Calculated properties

| crystal | space group | functional | result |
|---|---|---|---|
| Sn5C4Si3 | P3m1 | GGA-PBEsol | cell volume (12 atoms) 208.5 Å³; volume per atom 17.37 Å³ |
| AuCu | No. 141 | r2SCAN meta-GGA | cell volume (8 atoms) 117.1 Å³ |
| SrFe3Ge2 | P63/mmc | r2SCAN meta-GGA | cell volume 212.6 Å³; number of formula units Z 2 |
| Y2Si3O3N4 | P-421m | HSE06 hybrid DFT | cell volume 281.5 Å³; number of atoms in the cell 24 |
| Na2O | No. 224 | GGA-PBE | cell volume (6 atoms) 129.2 Å³ |
| Ti2VSn | No. 131 | GGA-PBEsol | cell volume (Z = 2) 132.1 Å³ |
| FeV2SbO8 | No. 71 | r2SCAN+U | cell volume (Z = 2) 250.6 Å³; volume per atom 10.44 Å³ |
| LaV2Si2C | P4/mmm | MACE-MPA-0 (machine-learned potential) | cell volume 93.49 Å³; number of formula units Z 1 |
| rock-salt VN | Fm-3m | GGA-PBE | cell volume 69.85 Å³; number of formula units Z 4 |
| Ta3Mo | No. 51 | EAM (force field) | cell volume 138.8 Å³; number of formula units Z 2; volume per atom 17.35 Å³ |
| BaZn2GeGa | I4mm | GGA-PBEsol | cell volume 209.5 Å³; number of atoms in the cell 10 |
| La6MgCo3 | No. 36 | r2SCAN meta-GGA | cell volume 1098 Å³; number of atoms in the cell 40 |